DFT results

[r2SCAN] hexagonal BiNaZn in P63/mmc, hexagonal: cell volume V (6 atoms) = 167.9 Å³
[WC] cubic AuHfIn in F-43m, cubic: volume of the unit cell = 261.9 Å³, number of formula units Z = 4
[PBEsol] Pb in Fm-3m: unit cell volume (4 atoms) = 119.4 Å³
[r2SCAN+D3(BJ)] monoclinic H6Li2OS3 in Cm, monoclinic: volume of the conventional unit cell (Z = 2) = 316.3 Å³
[r2SCAN+U] monoclinic CoF6Na2 in P21/c, monoclinic: volume of the conventional unit cell (18 atoms) = 229.9 Å³
[r2SCAN] triclinic Li3Ni2Sc in P-1, triclinic: unit cell volume (48 atoms) = 812.2 Å³
[r2SCAN] Ti4VSiSb2 in I4/mcm: unit cell volume = 541.1 Å³, number of formula units Z = 4
[PET-OMat-S (machine-learned potential)] orthorhombic CdPb4Se5 in Immm, orthorhombic: unit-cell volume = 575.1 Å³, number of formula units Z = 2
[HSE06] BeCu2SnTe4 in I-42m: volume of the unit cell (16 atoms) = 433.7 Å³, volume per atom = 27.11 Å³
[r2SCAN] tetragonal Bi2Cs4Mg in I4/mcm, tetragonal: conventional cell volume = 1406 Å³, number of formula units Z = 4, volume per atom = 50.23 Å³
[MACE-MPA-0 (machine-learned potential)] tetragonal Al8La2Ru in P4/mmm, tetragonal: conventional cell volume (Z = 1) = 223.9 Å³
[rev-vdW-DF2] W2S3Se in P3m1: unit-cell volume (12 atoms) = 219.9 Å³
[r2SCAN+U] rhombohedral ordered Sr0.2Ca0.8O in R-3m, rhombohedral: unit-cell volume (hexagonal axes) = 432.9 Å³, number of atoms in the cell = 30, volume per atom = 14.43 Å³
[r2SCAN] monoclinic C4Ca4NNi3 in C2/m, monoclinic: unit cell volume (24 atoms) = 367.7 Å³, volume per atom = 15.32 Å³
[r2SCAN+D4] orthorhombic O18Se5Sr2V3 in Pnma, orthorhombic: cell volume = 1598 Å³, number of atoms in the cell = 112
[r2SCAN] orthorhombic Li2Mg2S4SiTe in Imm2, orthorhombic: unit-cell volume = 451.6 Å³, number of formula units Z = 2
[PBEsol] monoclinic N3Nb2Ta4 in Cm, monoclinic: unit cell volume = 236.5 Å³, number of formula units Z = 2, volume per atom = 13.14 Å³
[MACE-MPA-0 (machine-learned potential)] D022 vanadium trialuminide in I4/mmm, tetragonal: unit-cell volume (Z = 2) = 113.8 Å³
[rev-vdW-DF2] rhombohedral FePTe3 in R-3, rhombohedral: unit cell volume (hexagonal axes) = 695.3 Å³, number of formula units Z = 6, volume per atom = 23.18 Å³
[r2SCAN+U] trigonal Co17O24V in P-3m1, trigonal: conventional cell volume = 400.7 Å³, number of formula units Z = 1, volume per atom = 9.540 Å³
[r2SCAN] orthorhombic Ag2Al3NiScZr2 in Amm2, orthorhombic: unit-cell volume (18 atoms) = 319.5 Å³
[PET-OMat-S+D3(BJ) (machine-learned potential)] LiNaPb2Br6 in R3: unit cell volume (hexagonal axes) = 917.3 Å³, number of atoms in the cell = 30
[r2SCAN+U] Ca5Ni2O8 in Immm: conventional cell volume (30 atoms) = 387.3 Å³
[PBE] Cs2Hg6S7 in P42nm: unit-cell volume (30 atoms) = 876.0 Å³, volume per atom = 29.20 Å³